## La₂Se₅SnZn [Cmc2₁, #36]
r²SCAN+rVV10 results
occupation n_5d per La atom: 1.7
occupation n_4f per La atom: 0.2
centroid of the occupied La 4f PDOS (E_VBM = 0): -2.21 eV
occupation n_3d per Zn atom: 10
centroid of the occupied Zn 3d PDOS (E_VBM = 0): -7.23 eV
occupation n_5s per Sn atom: 1.9

## CaGa₃La₅ [P6₃/mcm, #193]
r²SCAN results
occupation n_5d per La atom: 2.3
centre of gravity of the occupied La 5d states with respect to the Fermi energy: -1.41 eV
occupation n_4f per La atom: 0.1
centre of gravity of the occupied La 4f states with respect to the Fermi energy: -0.88 eV
occupation n_4s per Ga atom: 1.2
centre of gravity of the occupied Ga 4s states with respect to the Fermi energy: -5.75 eV

## Ca₃Fe₂O₁₂Re₂ [P1, #1]
r²SCAN+U results
occupation n_3d per Fe atom: 6.0
centroid of the occupied Fe 3d PDOS (E_VBM = 0): -4.19 eV
occupation n_5d per Re atom: 3.9
centroid of the occupied Re 5d PDOS (E_VBM = 0): -6.71 eV
occupation n_2p per O atom: 5.0
centroid of the occupied O 2p PDOS (E_VBM = 0): -4.19 eV

## Ag₄BrCl₂F [Pmn2₁, #31]
r²SCAN+rVV10 results
occupation n_4d per Ag atom: 9.9
centroid of the occupied Ag 4d PDOS (E_VBM = 0): -2.55 eV
occupation n_4p per Br atom: 5.5
centroid of the occupied Br 4p PDOS (E_VBM = 0): -3.23 eV
occupation n_3p per Cl atom: 5.5
centroid of the occupied Cl 3p PDOS (E_VBM = 0): -3.70 eV

## AgInSn [Ima2, #46]
r²SCAN results
occupation n_4d per Ag atom: 9.8
centre of gravity of the occupied Ag 4d states with respect to the Fermi energy: -5.51 eV
occupation n_5s per In atom: 1.4
centre of gravity of the occupied In 5s states with respect to the Fermi energy: -5.00 eV
occupation n_5p per In atom: 1.9
centre of gravity of the occupied In 5p states with respect to the Fermi energy: -3.71 eV

## Ba₂GaSn₃ [Pmm2, #25]
r²SCAN results
occupation n_5p per Ba atom: 6.0
centre of gravity of the occupied Ba 5p states with respect to the Fermi energy: -13.98 eV
occupation n_4s per Ga atom: 1.3
centre of gravity of the occupied Ga 4s states with respect to the Fermi energy: -6.63 eV
occupation n_4p per Ga atom: 2.5
centre of gravity of the occupied Ga 4p states with respect to the Fermi energy: -2.75 eV

## Al₂Ge₂Sc [P3̄m1, #164]
r²SCAN results
occupation n_4p per Ge atom: 3.3
centre of gravity of the occupied Ge 4p states with respect to the Fermi energy: -3.84 eV

## Co2C [Pnnm]
r²SCAN results
occupation n_3d per Co atom: 7.7
centre of gravity of the occupied Co 3d states with respect to the Fermi energy: -2.13 eV
occupation n_2p per C atom: 3.4
centre of gravity of the occupied C 2p states with respect to the Fermi energy: -5.77 eV

## Ba2Mg(PO4)2 [P21/c]
r²SCAN results
occupation n_5p per Ba atom: 5.9
centroid of the occupied Ba 5p PDOS (E_VBM = 0): -10.37 eV
occupation n_3p per P atom: 1.1
centroid of the occupied P 3p PDOS (E_VBM = 0): -4.73 eV
occupation n_2p per O atom: 5.2
centroid of the occupied O 2p PDOS (E_VBM = 0): -2.47 eV

## BiP₄Sc₆ [Cmcm, #63]
r²SCAN results
occupation n_3p per P atom: 4.1
centre of gravity of the occupied P 3p states with respect to the Fermi energy: -3.23 eV

## C₂Ca₂F₂O₆Ra [Cmcm, #63]
r²SCAN results
occupation n_2p per C atom: 1.4
centroid of the occupied C 2p PDOS (E_VBM = 0): -5.73 eV
occupation n_2p per O atom: 4.9
centroid of the occupied O 2p PDOS (E_VBM = 0): -2.85 eV
occupation n_2p per F atom: 5.8
centroid of the occupied F 2p PDOS (E_VBM = 0): -2.73 eV

## CuRu2O6 [P42/mnm]
r²SCAN+U results
occupation n_3d per Cu atom: 9.2
centre of gravity of the occupied Cu 3d states with respect to the Fermi energy: -3.87 eV
occupation n_4d per Ru atom: 5.7
centre of gravity of the occupied Ru 4d states with respect to the Fermi energy: -4.15 eV
occupation n_2p per O atom: 4.8
centre of gravity of the occupied O 2p states with respect to the Fermi energy: -4.21 eV

## S₆Ta₂W [C2/m, #12]
r²SCAN+rVV10 results
occupation n_5d per Ta atom: 3.7
occupation n_5d per W atom: 5.0
centre of gravity of the occupied W 5d states with respect to the Fermi energy: -3.35 eV
occupation n_3p per S atom: 4.4
centre of gravity of the occupied S 3p states with respect to the Fermi energy: -3.70 eV

## LiGa(BO₃)(OH)·H₂O [Cc, #9]
r²SCAN+rVV10 results
occupation n_4s per Ga atom: 0.5
centroid of the occupied Ga 4s PDOS (E_VBM = 0): -5.80 eV
occupation n_4p per Ga atom: 0.8
centroid of the occupied Ga 4p PDOS (E_VBM = 0): -3.40 eV
occupation n_1s per H atom: 0.3
centroid of the occupied H 1s PDOS (E_VBM = 0): -5.67 eV

## AlAuBaZn₂ [Imm2, #44]
r²SCAN results
occupation n_3p per Al atom: 3.0
centre of gravity of the occupied Al 3p states with respect to the Fermi energy: -2.54 eV

## Ag₂Au [Immm, #71]
r²SCAN results
occupation n_4d per Ag atom: 9.9
centre of gravity of the occupied Ag 4d states with respect to the Fermi energy: -4.68 eV
occupation n_5d per Au atom: 9.8
centre of gravity of the occupied Au 5d states with respect to the Fermi energy: -4.33 eV